DFT results

* Pd$_2$Li$_2$H$_3$ (Cmmm): r2SCAN volume of the unit cell (Z = 2) 121.7 Å³
* Fe$_2$MgO$_4$ (Fd$\bar{3}$m): PBE (remark: not the ground state) cell volume V 619.4 Å³, number of formula units Z 8
* VTaO$_5$ (I4mm): PBEsol volume of the unit cell (14 atoms) 238.5 Å³
* CdK$_4$As$_2$ (R$\bar{3}$m): PBE volume of the conventional unit cell (hexagonal axes) 829.0 Å³, number of formula units Z 3, volume per atom 39.48 Å³